DFT results

- GeTiCSn (space group P3m1): DFT (PBEsol) unit cell volume 72.65 Å³, number of formula units Z 1
- MgCd2Se3 (space group C2): DFT (PBEsol) volume of the conventional unit cell 584.1 Å³, number of atoms in the cell 24
- zinc-blende HfC (space group F-43m): MS2 unit cell volume (8 atoms) 126.2 Å³
- Ba2Sr2Ta3NbO14 (space group Cm): r2SCAN meta-GGA unit cell volume (44 atoms) 634.9 Å³
- Y4GaTe3 (space group I-43m): r2SCAN meta-GGA cell volume V (Z = 8) 1850 Å³
- Al3B3N4P2 (space group P3m1): rev-vdW-DF2 conventional cell volume (Z = 1) 160.1 Å³
- MnIr6Ni5 (space group P4/mmm): PET-OMat-S (machine-learned potential) conventional cell volume (Z = 1) 152.9 Å³
- NbZr3Se8 (space group Pmm2): r²SCAN+D3(BJ) unit-cell volume (12 atoms) 295.6 Å³